Computed values

Task: estimate the DFT-r2SCAN result for HfPb2GeO8 (Pmmm).
Answer: conventional cell volume (Z = 1) 150.2 Å³ and volume per atom 12.52 Å³

Task: estimate the DFT-r2SCAN result for orthorhombic Pt<sub>2</sub>Zn (Pnma, no. 62).
Answer: unit cell volume (12 atoms) 175.4 Å³ and volume per atom 14.62 Å³

Q: What does r2SCAN+rVV10 give for W6B2Se6S9 (P31m)?
A: The conventional cell volume (Z = 1) is 441.8 Å³.

Task: estimate the DFT-r2SCAN result for rhombohedral MoMn<sub>4</sub>Fe<sub>3</sub> (R-3m, no. 166).
Answer: unit cell volume (hexagonal axes) 324.2 Å³ and number of formula units Z 3

Task: estimate the DFT-r2SCAN result for Ra3HfSn2O9 (P-3m1).
Answer: unit cell volume (15 atoms) 221.0 Å³

Q: What does SCAN give for bcc sodium?
A: The unit cell volume is 75.07 Å³, the number of atoms in the cell is 2 and the volume per atom is 37.53 Å³.

Q: What does DFT-PBE give for monoclinic LuScGaAlO<sub>6</sub> (Cm, no. 8)?
A: The unit cell volume is 228.5 Å³, the number of formula units Z is 2 and the volume per atom is 11.42 Å³.

Task: estimate the DFT (LDA) result for Pb2Sn2TeSSe2 (P4/mmm).
Answer: cell volume 649.8 Å³ and number of formula units Z 3

Q: What does PET-MAD-S 1.6 (machine-learned potential) give for InGa3PSb3 (Pmm2)?
A: The unit cell volume is 223.8 Å³ and the number of formula units Z is 1.

Task: estimate the DFT-r2SCAN result for Nb2O5 (C2/m).
Answer: cell volume V 383.0 Å³ and number of formula units Z 4

Q: What does MACE-MPA-0+D3(BJ) (machine-learned potential) give for rhombohedral NaTlS<sub>2</sub> (R-3m, no. 166)?
A: The cell volume V (hexagonal axes) is 261.4 Å³ and the number of atoms in the cell is 12.

Q: What does r2SCAN+U give for rhombohedral Y<sub>7</sub>InMo<sub>8</sub>F<sub>48</sub> (R-3, no. 148)?
A: The unit cell volume (hexagonal axes, 192 atoms) is 3220 Å³.